Computed values

At the PBEsol+D3(BJ) level, Sn3Te [#123] shows a cell volume V of 111.7 Å³, a number of formula units Z of 1 and a volume per atom of 27.93 Å³.
According to DFT (r2SCAN), CuHf6N4 [R-3m] has a volume of the unit cell (hexagonal axes) of 453.8 Å³ and a number of atoms in the cell of 33.
According to r2SCAN+U, LiNiCoO3 [#12] has a conventional cell volume of 203.5 Å³, a number of formula units Z of 4 and a volume per atom of 8.480 Å³.
According to MACE-MPA-0 (machine-learned potential), Ba2TaTiO6 [P4/mmm] has a conventional cell volume of 138.2 Å³ and a number of atoms in the cell of 10.
According to vdW-DF-cx, Zr3Ag2AuAl3 [#189] has a volume of the unit cell (9 atoms) of 166.1 Å³.
At the DFT-PBEsol level, HfNbO4 [I41/a] shows a conventional cell volume of 257.2 Å³ and a number of atoms in the cell of 24.
According to r2SCAN+rVV10, Ba3PdO [#62] has a volume of the unit cell (Z = 4) of 587.0 Å³.
At the r2SCAN+D4 level, (AsF5)15(COF4) [#8] shows a unit cell volume of 2713 Å³ and a number of atoms in the cell of 192.
According to hybrid DFT (HSE06), P2O2Te [I4/mmm] has a conventional cell volume of 137.8 Å³, a number of atoms in the cell of 10 and a volume per atom of 13.78 Å³.
According to hybrid DFT (HSE06), SrCu2S2 [#164] has a cell volume of 94.50 Å³ and a number of formula units Z of 1.
At the DFT-PBEsol level, Rb4ZrTiAs4 [#23] shows a cell volume V of 689.8 Å³ and a number of formula units Z of 2.
At the DFT-PBEsol level, ZrTi5C6 [#164] shows a unit-cell volume of 124.5 Å³, a number of atoms in the cell of 12 and a volume per atom of 10.37 Å³.
According to HISS, Zr3O4 [#139] has a volume of the conventional unit cell of 170.0 Å³ and a number of formula units Z of 2.
At the DFT (r2SCAN) level, Pb5ThHf4O15 [R3c] shows a unit cell volume (hexagonal axes, Z = 6) of 2244 Å³.
According to revPBE, kesterite Cu2ZnGeS4 [I-4] has a volume of the conventional unit cell of 314.1 Å³, a number of atoms in the cell of 16 and a volume per atom of 19.63 Å³.
At the PBEsol+D3 level, Hg2GeSiAs4 [#82] shows a unit cell volume of 382.8 Å³ and a number of formula units Z of 2.
According to hybrid DFT (HSE06), Ti2GaN [#160] has a volume of the unit cell (hexagonal axes, Z = 3) of 153.4 Å³.
At the DFT (r2SCAN) level, Pd3Ag2Au6 [C2/m] shows a cell volume V of 367.0 Å³ and a number of atoms in the cell of 22.
At the r2SCAN+rVV10 level, Cs2OsBr2Cl4 [#139] shows a unit-cell volume of 545.9 Å³ and a number of formula units Z of 2.
At the PET-OMAD-S (machine-learned potential) level, SiGe [P-3m1] shows a unit cell volume of 169.7 Å³, a number of atoms in the cell of 8 and a volume per atom of 21.22 Å³.
According to DFT-PBE, Fe2Co [#69] has a cell volume (Z = 4) of 137.8 Å³.
According to DFT (r2SCAN), LaCoSn [C2/m] has a cell volume V of 280.6 Å³, a number of atoms in the cell of 12 and a volume per atom of 23.38 Å³.
At the r2SCAN+D3(BJ) level, ZrTi2SnTe8 [P2] shows a volume of the conventional unit cell (Z = 1) of 358.0 Å³.
According to DFT-PBEsol, Cd5S3Te2 [R3m] has a unit cell volume (hexagonal axes) of 846.9 Å³, a number of atoms in the cell of 30 and a volume per atom of 28.23 Å³.